We ran r²SCAN on Nd2NiO4 in Fmmm and found that its total spin moment is 0.00 μB per formula unit. When PbAlOsO6 in P312, trigonal is calculated with r²SCAN, the total spin moment is 0.00 μB per formula unit. When LiPO3 in Pbcm, orthorhombic is calculated with r2SCAN+D4, the total spin moment is 0.00 μB per formula unit. We ran r2SCAN+rVV10 on NaAuTe4 in P21/c, monoclinic and found that its total spin moment is 0.00 μB per formula unit. When KNa2NiO2 in I4/mmm, tetragonal is calculated with r2SCAN-L (remark: other calculations of this phase find no net moment), the total spin moment is 1.00 μB per formula unit. When Th2N2S in P-3m1, trigonal is calculated with HSE, the total spin moment is 0.00 μB per formula unit. When Tl2TaCl6 in C2/m, monoclinic is calculated with r2SCAN+rVV10, the total spin moment is 0.00 μB per formula unit. We ran LDA on Ba2ReNiO6 in Fm-3m, cubic and found that its total spin moment is 1.68 μB per formula unit.